First-principles data

Calculations on orthorhombic Mo3Mg4O12 (space group Pnma) with r²SCAN+U yield an energy above hull of 58 meV/atom and a density of 4.12 g/cm³. With r²SCAN+rVV10, we obtain for orthorhombic PuPt3Rb2S6 (space group Fmmm) an energy above hull of 0.0 meV/atom, a cohesive energy of 4.65 eV/atom and a density of 6.80 g/cm³.